Computed values

## Pd3AgH4 in Fm-3m
derived from the RPA on the volume (on r2SCAN's orbitals) results
density (RPA): 9.28 g/cm³